CuCo5S8 (copper cobalt sulfide) in F-43m, No. 216 | DFT (r2SCAN) | convex hull distance ΔE_hull 0.0 meV/atom | cohesive energy E_c 4.18 eV atom⁻¹ | total DOS at the Fermi energy 0.30 per eV per atom | Sommerfeld parameter γ from the bare DOS at E_F 9.9 mJ/(mol K²) | D_calc 4.87 g/cm3